At the HSE06 level, Co3Ga3Hf2Ni3Zr in Imm2, No. 44 shows a mean density of states in a window of roughly ±0.4 eV centred on EF of 0.126 states/eV per atom, an electron spin polarization in an energy window around EF of 97.20 % and a maximum spin magnetic moment on a single atom of 1.669 Bohr magnetons.